Simulation summary

r2SCAN+rVV10 predicts that melt-quenched amorphous Sb0.59Te0.23Se0.18 (remark: a learned potential made the glass) has a S_vib(300 K) of 5.83 k_B per atom and an E_ZPE of 18.5 meV atom⁻¹. DFT (r2SCAN) predicts that Ti4PtC2 (space group Cmcm) has an energy above hull (E_hull) of 54 meV atom⁻¹, a cohesive energy Ec of 6.57 eV/atom, a N(EF) of 0.45 per eV per atom, a bare Sommerfeld coefficient of 7.42 mJ/(mol K²), a crystallographic density Dx of 7.45 g cm⁻³ and a formation enthalpy with spin-orbit coupling of -0.908 eV/atom. When Li2S (Fm-3m) is measured, the standard entropy is 61 J/(mol K) (298 K). PET-OMAD-S (machine-learned potential) gives cubic dilithium sulfide (Li2S) a lowest ω_opt(Γ) (< 0 if imaginary) of 331.2 1/cm, an orientation-averaged linear thermal expansion coefficient αL(300 K) of 25.72 ppm/°C, an average Grüneisen parameter at 300 K of 1.314, a Cp at 300 K of 64.53 J/(mol K) and an entropy (298.15 K) of 60.06 J/(mol K). DFT (r2SCAN) gives Au4LaBa (space group No. 191) an energy above hull (E_hull) of 0.0 meV atom⁻¹, a cohesive energy Ec of 4.13 eV/atom, a N(EF) of 0.66 per eV per atom, a bare Sommerfeld coefficient of 9.30 mJ/(mol K²), a crystallographic density Dx of 11.1 g cm⁻³ and a formation enthalpy with spin-orbit coupling of -0.855 eV/atom. PET-OMAD-S (machine-learned potential) gives PtRhMo2 (space group No. 47) a lowest ω_opt(Γ) (< 0 if imaginary) of 116.3 1/cm, an orientation-averaged linear thermal expansion coefficient αL(300 K) of 8.059 ppm/°C, an average Grüneisen parameter at 300 K of 2.451, a Cp at 300 K of 96.24 J/(mol K) and an entropy (298.15 K) of 130.52 J/(mol K). DFT (r2SCAN) predicts that Ru4VNb5 (space group No. 12) has an energy above hull (E_hull) of 41 meV atom⁻¹, a cohesive energy Ec of 6.46 eV/atom, a N(EF) of 0.65 per eV per atom, a bare Sommerfeld coefficient of 15.3 mJ/(mol K²) and a crystallographic density Dx of 9.72 g cm⁻³. r2SCAN+rVV10 predicts that Zr2Br3Cl3 (space group No. 189) has a phonon entropy at 50 K of 53.6 J/(mol K), a phonon entropy at 100 K of 126.4 J/(mol K), a phonon entropy at 200 K of 236.0 J/(mol K), a phonon entropy at 298 K of 308.8 J/(mol K), a phonon entropy at 600 K of 444.0 J/(mol K) and a phonon entropy at 1000 K of 544.8 J/(mol K). DFT (r2SCAN) predicts that Sn2Ru2La2N (space group No. 12) has an energy above hull (E_hull) of 74 meV atom⁻¹, a cohesive energy Ec of 5.24 eV/atom, a N(EF) of 0.51 per eV per atom, a bare Sommerfeld coefficient of 8.47 mJ/(mol K²), a crystallographic density Dx of 7.96 g cm⁻³ and a formation enthalpy with spin-orbit coupling of -0.706 eV/atom. PBEsol+DMFT predicts that Rh3YSi2 (space group No. 191) has an electronic specific-heat coefficient γ of 3.186 mJ/(mol K²). When Nb2C (orthorhombic) is measured, the Sommerfeld coefficient is 0.84 mJ/(mol K²) (low-temperature specific heat). PBEsol+DMFT predicts that Nb2C (niobium hemicarbide) (space group No. 164) has an electronic specific-heat coefficient γ of 2.889 mJ/(mol K²). PBEsol+DMFT predicts that Mo3GeSi2 (space group P4/mmm) has an electronic specific-heat coefficient γ of 21.582 mJ/(mol K²). r2SCAN+rVV10 predicts that melt-quenched amorphous Ge0.36Se0.14S0.5 (remark: a learned potential made the glass) has a S_vib(300 K) of 3.91 k_B per atom and an E_ZPE of 39.0 meV atom⁻¹. DFT (r2SCAN) gives Pd5Au2In (space group I4/mmm) an energy above hull (E_hull) of 2 meV atom⁻¹, a cohesive energy Ec of 4.02 eV/atom, a N(EF) of 0.51 per eV per atom, a bare Sommerfeld coefficient of 9.68 mJ/(mol K²), a crystallographic density Dx of 13.47 g cm⁻³ and a formation enthalpy with spin-orbit coupling of -0.309 eV/atom. DFT (r2SCAN) gives Ca2Pd5Pt5 (space group Pmmm) an energy above hull (E_hull) of 30 meV atom⁻¹, a cohesive energy Ec of 4.94 eV/atom, a N(EF) of 0.65 per eV per atom, a bare Sommerfeld coefficient of 18.2 mJ/(mol K²), a crystallographic density Dx of 12.22 g cm⁻³ and a formation enthalpy with spin-orbit coupling of -0.508 eV/atom. DFT (r2SCAN) gives La6CoRuSn2 (space group I4/mmm) an energy above hull (E_hull) of 68 meV atom⁻¹, a cohesive energy Ec of 4.63 eV/atom, a N(EF) of 0.60 per eV per atom, a bare Sommerfeld coefficient of 14.1 mJ/(mol K²), a crystallographic density Dx of 6.67 g cm⁻³ and a formation enthalpy with spin-orbit coupling of -0.514 eV/atom. DFT (r2SCAN) gives PdCaBa (space group No. 11) an energy above hull (E_hull) of 68 meV atom⁻¹, a cohesive energy Ec of 3.17 eV/atom, a N(EF) of 0.44 per eV per atom, a bare Sommerfeld coefficient of 3.12 mJ/(mol K²) and a crystallographic density Dx of 4.57 g cm⁻³. self-consistent phonons (a learned potential corrected by r2SCAN+rVV10, on DFT's structure as the potential relaxed it when warm) gives VNbTe2Cl6O2F8 (space group No. 6) (temperature: 300) a S_vib (300 K, SCPH, r2SCAN-corrected MLIP) of 572 J/(mol K) and a lattice anharmonicity σ at 300 K (SCPH with an r²SCAN-corrected force field, zero-point effects omitted) of 0.26. r2SCAN+rVV10 predicts that Bi2AsTe (space group No. 166) has an energy above hull (E_hull) of 95 meV atom⁻¹, a cohesive energy Ec of 2.71 eV/atom, a N(EF) of 0.54 per eV per atom, a bare Sommerfeld coefficient of 5.08 mJ/(mol K²), a crystallographic density Dx of 8.69 g cm⁻³ and a formation enthalpy with spin-orbit coupling of -0.024 eV/atom. DFT (r2SCAN) gives Ag2BiMnS4 (space group Pmn21) an energy above hull (E_hull) of 89 meV atom⁻¹, a cohesive energy Ec of 3.27 eV/atom, a N(EF) of 0.30 per eV per atom, a bare Sommerfeld coefficient of 5.60 mJ/(mol K²), a crystallographic density Dx of 5.20 g cm⁻³ and a formation enthalpy with spin-orbit coupling of -0.349 eV/atom. DFT (r2SCAN) predicts that Co4Fe (space group No. 166) has an energy above hull (E_hull) of 9 meV atom⁻¹, a cohesive energy Ec of 4.79 eV/atom, a N(EF) of 0.71 per eV per atom, a bare Sommerfeld coefficient of 8.40 mJ/(mol K²) and a crystallographic density Dx of 8.68 g cm⁻³. DFT (r2SCAN) gives NASICON-type Hf2Na4Ge3O12 a Cv(50 K) of 94 J/(mol K), a Cv(100 K) of 212 J/(mol K), a Cv(200 K) of 344 J/(mol K), a Cv(298 K) of 410 J/(mol K), a Cv(600 K) of 485 J/(mol K) and a Cv(1000 K) of 508 J/(mol K). DFT (r2SCAN) predicts that Ir5LaP2 (space group No. 71) has an energy above hull (E_hull) of 0.0 meV atom⁻¹, a cohesive energy Ec of 6.52 eV/atom, a N(EF) of 0.40 per eV per atom, a bare Sommerfeld coefficient of 7.52 mJ/(mol K²), a crystallographic density Dx of 15.14 g cm⁻³ and a formation enthalpy with spin-orbit coupling of -0.713 eV/atom. DFT (r2SCAN) predicts that GaIrZrMg (space group No. 216) has an energy above hull (E_hull) of 95 meV atom⁻¹, a cohesive energy Ec of 4.96 eV/atom, a N(EF) of 0.37 per eV per atom, a bare Sommerfeld coefficient of 3.52 mJ/(mol K²), a crystallographic density Dx of 9.24 g cm⁻³ and a formation enthalpy with spin-orbit coupling of -0.609 eV/atom. DFT (r2SCAN) predicts that AgIr4La2Ge3 (space group No. 115) has an energy above hull (E_hull) of 88 meV atom⁻¹, a cohesive energy Ec of 5.78 eV/atom, a N(EF) of 0.48 per eV per atom, a bare Sommerfeld coefficient of 11.2 mJ/(mol K²), a crystallographic density Dx of 11.96 g cm⁻³ and a formation enthalpy with spin-orbit coupling of -0.679 eV/atom.